DFT results

Task: estimate the r2SCAN+rVV10 result for GaAlTeS [P3m1, No. 156].
Answer: nearest-neighbour Al–S distance 2.39 angstrom, nearest-neighbour Ga–Al distance 2.46 angstrom and nearest-neighbour Ga–Te distance 2.61 angstrom

Q: What does r2SCAN+rVV10 give for HgIn2Cl2 [P21/m]?
A: The formation energy per atom is -0.76 eV/atom.

Task: estimate the DFT (r2SCAN) result for ordered Mg0.75Zn0.25O [P4/mmm, No. 123] (300 K).
Answer: force from third-order IFCs as % of that from second-order IFCs at classical thermal displacements 13, percent of heat-carrying phonon scattering due to four-phonon processes 8 and wave-like tunneling share of κL in percent 3

Q: What does DFT (r2SCAN) give for monticellite (CaMgSiO4) [Pnma, No. 62] (600 K)?
A: The wavenumber below which modes carry 50% of the heat in a polycrystal with 100 nm grains is 103 cm⁻¹ and the wavenumber below which modes carry 90% of the heat in a polycrystal with 100 nm grains is 335 cm⁻¹.

Q: What does hybrid DFT (HSE06) give for C12H23PSe [P-1, No. 2]?
A: The theoretical band gap is 5.00 eV.

Q: What does DFT (r2SCAN) give for MgPd2CuGa2 [P-3m1, No. 164]?
A: The average partial charge on magnesium by Bader partitioning is 1.61 e, the average partial charge on palladium by Bader partitioning is -1.01 e, the average partial charge on copper by Bader partitioning is -0.18 e and the average partial charge on gallium by Bader partitioning is 0.29 e.

Task: estimate the DFT (r2SCAN) result for RbScS2 [R-3m] (at 600 K).
Answer: wavenumber below which modes carry 50% of the heat in a polycrystal with 100 nm grains 82 cm⁻¹ and wavenumber below which modes carry 90% of the heat in a polycrystal with 100 nm grains 245 cm⁻¹

Task: estimate the HISS result for the Ba2CuZn(10-10) surface [P63/mmc, No. 194] (film thickness 11.6 Å) (remark: doubtful: the k-mesh, or the interpolation on it, may be too coarse).
Answer: WF 2.56 eV